Calculated properties

| Compound | Symmetry | System | Functional | Calculated band gap [eV] |
|---|---|---|---|---|
| ZrNb<sub>2</sub>Ti<sub>3</sub>Ge<sub>2</sub>Si | Amm2 | -1.2% (010) biaxial strain | LDA | 0.0 |
| Ru3Ga2Al | - | (010) film, about 13 Å thick ({110} on the underlying cubic axes), with In for the outermost Ga | r2SCAN | 0.0 |
| K<sub>2</sub>ThSe<sub>3</sub> | C2/m | - | HSE06 | 3.5 |
| Fe<sub>3</sub>NiGe<sub>4</sub> | R3 | - | r2SCAN | 0.0 |
| Fr<sub>5</sub>NaBr<sub>6</sub> | C2/m | - | r²SCAN+rVV10 | 4.2 |
| EuZrP<sub>2</sub> | R-3m | - | HSE06 | 0.0 |
| IrSbSe | Pmn21 | - | PBEsol | 0.1 |
| LaAu<sub>2</sub>ZnGa<sub>2</sub> | P-3m1 | - | HSE06 | 0.0 |